Computed values

Crystal, Space group, Method, Result
Fr3RhCl6, C2/m, r2SCAN+rVV10, shortest Rh–Cl bond length 2.35 Å; shortest Fr–Cl bond length 3.28 Å
Zn28In, I-43m, DFT (r2SCAN), Zn–Zn nearest-neighbor distance 2.56 Å; shortest Zn–In bond length 3.01 Å
Ce6PuCoTl2, Fm-3m, DFT (r2SCAN), shortest Ce–Pu bond length 2.45 Å; shortest Ce–Co bond length 2.65 Å; shortest Ce–Tl bond length 3.61 Å
Fr₂Gd₆N₂Te₇, "C2/m, no. 12", r2SCAN+rVV10, shortest Gd–N bond length 2.18 Å; shortest Gd–Te bond length 3.05 Å; shortest Fr–Te bond length 3.87 Å
Ta₄Ru₅In, "P4/mmm, no. 123", DFT (r2SCAN), shortest Ta–Ru bond length 2.68 Å; shortest Ru–In bond length 2.83 Å
TaWSeS3, Pm, r2SCAN+rVV10, shortest W–S bond length 2.41 Å; shortest Ta–S bond length 2.44 Å; shortest W–Se bond length 2.54 Å
Zr₆MnS₂, "P6̄2m, no. 189", DFT (r2SCAN), shortest Zr–Mn bond length 2.59 Å; shortest Zr–S bond length 2.78 Å
FePd₉Au₂, "P4/mmm, no. 123", DFT (r2SCAN), shortest Fe–Pd bond length 2.69 Å; Pd–Pd nearest-neighbor distance 2.69 Å; shortest Pd–Au bond length 2.78 Å
Ca2AgAl, P4/mmm, DFT (r2SCAN), shortest Ca–Ag bond length 3.21 Å; shortest Ca–Al bond length 3.21 Å
Cs₂LiNp₃S₈, "P1, no. 1", r2SCAN+rVV10, shortest Np–S bond length 2.57 Å; shortest Li–S bond length 2.67 Å; shortest Cs–S bond length 3.45 Å
Ba2Cu2NpS5, C2/m, DFT (r2SCAN), shortest Cu–S bond length 2.30 Å; shortest Np–S bond length 2.67 Å; shortest Ba–S bond length 3.08 Å
BaZnSn, "P6₃/mmc, no. 194", DFT (r2SCAN), shortest Zn–Sn bond length 2.71 Å; shortest Ba–Zn bond length 3.68 Å